Computed values

* Cd2Ti4SiC (P2/c, no. 13), 2/2 superlattice: r2SCAN meta-GGA average distance d_avg from C to the 6 nearest atoms 2.125 Å, average distance d_avg from Si to the 6 nearest atoms 2.443 Å
* W2MoCrC3N (P1, no. 1): DFT (PBEsol) average distance d_avg from C to the 6 nearest atoms 2.149 Å